First-principles data

| Formula | Symmetry | Case | Theory | Result |
|---|---|---|---|---|
| tetragonal RhPt5 | P4/mmm | - | r²SCAN | energy above hull (E_hull) 3 meV atom⁻¹; cohesive energy (E_coh) 5.65 eV per atom; DOS at E_F 1.47 per eV per atom; unenhanced Sommerfeld coefficient γ 20.76 mJ/(mol K²); theoretical density 19.79 g/cc; E_form (SOC) -0.014 eV per atom |
| NiCoFeF6 | P42nm | - | r2SCAN+U | phonon entropy S_ph(50 K) 11.7 J/(mol K); phonon entropy S_ph(100 K) 50.4 J/(mol K); phonon entropy S_ph(200 K) 137.7 J/(mol K); phonon entropy S_ph(298 K) 208.8 J/(mol K); phonon entropy S_ph(600 K) 351.9 J/(mol K); phonon entropy S_ph(1000 K) 463.5 J/(mol K) |
| delafossite LaCuO2 | - | - | a learned potential, harmonic, on a structure that the potential relaxed and DFT didn't | upper-to-lower edge frequency ratio of the lowest phonon band gap (machine-learning potential, 1 if no gap) 1.08; zero-point vibrational energy (ZPVE) from a machine-learning interatomic potential 51.6 meV atom⁻¹; S_vib (298 K, MLIP) 106.8 J/(mol K) |
| monoclinic IrNiSe4 | C2/m | isolated sheet, 2 layers thick | PBEsol+DMFT | γ_el 10.860 mJ/(mol K²) |
| rhombohedral Sn4As3 | R-3m | - | r2SCAN+rVV10 | C_v(50 K) 86.1 J/(mol K); C_v(100 K) 140.7 J/(mol K); C_v(200 K) 165.2 J/(mol K); C_v(298 K) 170.1 J/(mol K); C_v(600 K) 173.6 J/(mol K); C_v(1000 K) 174.3 J/(mol K) |
| tetragonal Mg2CdZnSe4 | I-42m | - | r2SCAN+rVV10 | phonon entropy S_ph(50 K) 42.4 J/(mol K); phonon entropy S_ph(100 K) 108.8 J/(mol K); phonon entropy S_ph(200 K) 214.4 J/(mol K); phonon entropy S_ph(298 K) 286.4 J/(mol K); phonon entropy S_ph(600 K) 420.8 J/(mol K); phonon entropy S_ph(1000 K) 521.6 J/(mol K) |
| hexagonal HfZrMn4 | P63mc | - | r²SCAN | energy above hull (E_hull) 3 meV atom⁻¹; cohesive energy (E_coh) 4.34 eV per atom; DOS at E_F 0.49 per eV per atom; unenhanced Sommerfeld coefficient γ 6.96 mJ/(mol K²); theoretical density 8.35 g/cc; E_form (SOC) -0.180 eV per atom |
| trigonal V2Sn3SSe9 | P3m1 | fixed Ta2Sn3SSe9 cell | PBEsol+DMFT | γ_el 75.58 mJ/(mol K²) |
| rhombohedral Ca3NiPd6Pt2 | R-3m | - | r²SCAN | energy above hull (E_hull) 108 meV atom⁻¹; cohesive energy (E_coh) 4.44 eV per atom; DOS at E_F 0.64 per eV per atom; unenhanced Sommerfeld coefficient γ 18.1 mJ/(mol K²); theoretical density 9.35 g/cc; E_form (SOC) -0.524 eV per atom |
| tetragonal TiVGe(001) | I4/mmm | d_slab = 13.8 Å | PBEsol+DMFT | γ_el 6.945 mJ/(mol K²) |
| Rh4Ni | R-3m | - | PBEsol+DMFT | γ_el 24.560 mJ/(mol K²) |
| monoclinic Sc2Se3 | P21/m | - | r2SCAN+rVV10 | C_v(50 K) 35.5 J/(mol K); C_v(100 K) 78.5 J/(mol K); C_v(200 K) 109.0 J/(mol K); C_v(298 K) 117.0 J/(mol K); C_v(600 K) 123.0 J/(mol K); C_v(1000 K) 124.0 J/(mol K) |